Simulation summary

Compound; Space group; System; Theory; Remark; Result; experiment
TaPt2; Cmcm; -; r2SCAN; -; resistivity at 300 K 23.0 μΩ cm; -
CoPO3F·3H2O; P-1; (010) surface, ending in H over H and F, from the bulk band edges; r2SCAN+U+rVV10; -; surface electron affinity 2.20 eV; -
LaPt2Zn3; P6/mmm; -; r2SCAN; -; "plasma frequency 5.74 eV; rms Fermi velocity 7.51 ×10⁵ m/s; resistivity times mean free path 11.9 ×10⁻¹⁶ Ω m²; lowest plasma frequency 4.15 eV; highest plasma frequency 8.03 eV; resistivity times mean free path along best axis 6.64 ×10⁻¹⁶ Ω m²"; -
Pd2PtAgB; P4/mmm; -; r2SCAN; -; states at the Fermi level 0.10 per eV per atom; -
ordered AgTe0.5S1.5; Cc; hydrogen in an interstitial position (H(i)); r2SCAN with HSE06 band edges; further charges may be stable; "zero phonon line (hole capture at charge -1) 1.34 eV; relaxation energy (hole capture at charge -1) 0.34 eV; mean phonon energy (hole capture at charge -1) 23 meV; classical barrier to nonradiative capture (hole capture at charge -1) 0.75 eV; emission peak if radiative (hole capture at charge -1) 1.01 eV; emission width at 300 K (hole capture at charge -1) 0.32 eV"; -
double perovskite Sm2MgIrO6; -; -; r2SCAN; -; "electron density of states mass 10 m_e; effective density of conduction states at 300 K 8.1e+20 per cm³; distance to the next conduction band of its spin 0.00 eV; hole mass 5.2 m_e; hole density of states mass 10 m_e; effective density of valence states at 300 K 8.3e+20 per cm³"; -
stibiocolumbite (NbSbO4); -; -; PBE; -; calculated least direct gap 2.85 eV; band gap = 3.12 eV (powder)
BiCdO2Cl; P21/m; -; vdW-DF-cx; -; energy of formation -1.29 eV per atom; -
ThCoC; P42/mmc; -; r2SCAN; -; energy of formation -0.31 eV per atom; -
La3FeAl2O9; P-3m1; neutral missing lanthanum atom (V(La)) (site 1 of 2), 45-atom cell, from the pure elements; HSE06; doubtful: it includes the strain energy of another functional's geometry; defect formation energy 12.06 eV; -
Al(OH)2Br·2H2O; C2/c; -; r2SCAN+rVV10; -; "energy above hull 3 meV/atom; cohesive energy 4.05 eV/atom; density 2.28 g/cm³"; -
SrSnO3; Cmcm; interstitial H, in the growth that favours it most; r2SCAN with HSE06 band edges; -; "formation energy with Fermi level at valence band top (charge +1) -2.25 eV; formation energy with Fermi level at valence band top (charge 0) 1.85 eV"; -